First-principles data

Sc$_2$WAl$_3$ [P6$_3$/mmc, No. 194] was studied in r²SCAN, where its mean Bader basin volume (Sc) equals 12.1 Å³, its mean Bader basin volume (W) equals 37.2 Å³ and its mean Bader basin volume (Al) equals 15.9 Å³.